{"compound": "CGe2Si7", "space_group": "R3m", "method": "r²SCAN", "volume of the conventional unit cell (hexagonal axes, 30 atoms) [Å³]": 560.9}